[DFT (r2SCAN)] HoPtGe [Pnma, no. 62]: r2SCAN electron-phonon resistivity at 300 K in the lowest-resistivity direction = 23.86 μΩ·cm, resistivity anisotropy ρ_max/ρ_min (r2SCAN) = 1.98, electrical resistivity due to phonon scattering at 77 K, calculated with Ziman's formula and the r2SCAN functional = 6.83 μΩ·cm, temperature coefficient of the phonon-limited resistivity at 300 K in r2SCAN = 0.347 % per K, τ_Drude (300 K, r2SCAN) = 8.3 fs, r2SCAN plasma frequency = 4.15 eV